DFT results

r2SCAN with HSE06 band edges run on tetragonal CuLiO (I4/mmm), C substitutional on O, in the growth regime where the defect forms most readily finished: defect formation energy at mid-gap = 7.55 eV
r2SCAN with HSE06 band edges run on monoclinic CdCu₂GeTe₂S₂ (C2), H interstitial, in the growth regime where the defect forms most readily finished: defect formation energy at mid-gap = 1.53 eV
r2SCAN+rVV10 with HSE06 band edges run on tetragonal Ga₂CuAsTe₂ (I4̄m2), antisite Te on the As sublattice, in the growth regime where the defect forms most readily finished: defect formation energy at mid-gap = 0.61 eV
r2SCAN+rVV10 with HSE06 band edges run on wurtzite MgTe (P63mc), Nd on Mg's site, in the growth that favours it most (remark: further charges may be stable) finished: defect formation energy at mid-gap = 0.90 eV
r2SCAN with HSE06 band edges run on orthorhombic BaSi₆N₈ (Imm2), O substitutional on N, growth environment most conducive to this defect, lattice site 4c (0.22, 0, 0.54) finished: defect formation energy at mid-gap = -0.07 eV
r2SCAN+rVV10 with HSE06 band edges run on cubic Cd₃MgTe₄ (P4̄3m), antisite Cd on the Te sublattice, in the growth regime where the defect forms most readily (remark: further charges may be stable) finished: defect formation energy at mid-gap = 2.33 eV
r2SCAN+rVV10 with HSE06 band edges run on orthorhombic Sr₃As₄ (Fdd2), Te substitutional on As, 16b site (0.09, 0.33, 0.48), under growth conditions most favorable to the defect finished: defect formation energy at mid-gap = 1.00 eV
r2SCAN+rVV10 with HSE06 band edges run on trigonal In₂Mg₂Se₅ (P3̄m1), N substitutional on Se, 2d site at (1/3, 2/3, 0.82), at the chemical potential limit minimizing the defect formation energy (remark: further charges may be stable) finished: defect formation energy at mid-gap = 2.30 eV
r2SCAN+rVV10 with HSE06 band edges run on monoclinic Ta₂Cu₃Tl₃S₈ (C2), S vacancy, growth environment most conducive to this defect, lattice site 4c (0.17, 1.0, 0.93) (remark: further charges may be stable) finished: defect formation energy at mid-gap = 2.67 eV
r2SCAN with HSE06 band edges run on orthorhombic AgSrAsO₄ (Cmcm), La substitutional on Sr, host decomposition products as atomic reservoirs finished: defect formation energy at mid-gap = 0.80 eV
r2SCAN with HSE06 band edges run on cubic GaIn₃P₄ (P4̄3m), Sn substitutional on In, in the growth regime where the defect forms most readily finished: defect formation energy at mid-gap = -0.05 eV
r2SCAN with HSE06 band edges run on tetragonal SnZnAg₂S₄ (I4̄), antisite Zn on the Ag sublattice, Wyckoff position 2a at (0, 0, 0), chemical potentials most favourable to the defect finished: defect formation energy at mid-gap = 0.35 eV